Task: estimate the PBEsol+SOC result for KUCuS3 [Cmcm, No. 63].
Answer: total magnetic moment 1.66 μB/formula unit

Q: What does r2SCAN+rVV10 give for K2Mn3Se4 [Ibam]?
A: The total magnetic moment is 0.00 μB per formula unit.

Q: What does DFT (r2SCAN) give for Hf4CO [P21/c, No. 14]?
A: The total magnetic moment is 0.00 μB/formula unit.

Q: What does DFT (r2SCAN) give for NaCa3Dy2Ru6AlSi5 [P4mm, No. 99] (remark: 4f moments left out)?
A: The total spin moment is 0.00 μB per formula unit.

Q: What does DFT (r2SCAN) give for OsO2 [P42/mnm, No. 136]?
A: The net moment per formula unit is 0.00 μB.

Q: What does DFT (r2SCAN) give for CsAlO(TeO3) [Pna21, No. 33]?
A: The total magnetic moment per formula unit is 0.00 μB.

Q: What does DFT (r2SCAN) give for CoNi7 [P-6m2, No. 187]?
A: The magnetic moment is 7.06 μB/formula unit.

Task: estimate the DFT-PBEsol result for BaCaCr2O6 [P4/mmm, No. 123] (remark: not the ground state).
Answer: net moment per formula unit 3.86 μB

Task: estimate the PBEsol+SOC result for AmO2 [P42/mnm, No. 136] (remark: another spin order may be lower).
Answer: magnetic moment per formula unit 4.65 μB

Task: estimate the DFT (LDA) result for MnNiP [Pnma, No. 62] (remark: other calculations of this phase find no net moment).
Answer: M_tot 2.13 μB per formula unit

Q: What does DFT (r2SCAN) give for Zn5NiO6 [C2/m, No. 12] (remark: another spin order may be lower)?
A: The M_tot is 2.00 μB per formula unit.

Q: What does DFT (r2SCAN) give for Rb3Sr2RuO6 [C2/m]?
A: The net magnetic moment is 0.00 μB/formula unit.